At the HSEsol level, Be2PtS3 (P42/mmc) shows a formation energy per atom of -1.01 eV atom⁻¹.